DFT results

CCSD(T) embedded in RPA+ run on ZnTe, He migration by the interstitial mechanism, zinc-blende, charge 0 (remark: this method missed its lab check) finished: migration barrier (in all three dimensions) = 0.60 eV
r2SCAN+SOC run on BaMg(SeO4)2 (R-3), electrons finished: Seebeck coefficient at 300 K (doping 1e+18 per cm³) = -418 μV/K, Seebeck coefficient at 300 K (doping 1e+19 per cm³) = -226 μV/K, Seebeck coefficient at 300 K (doping 1e+20 per cm³) = -76 μV/K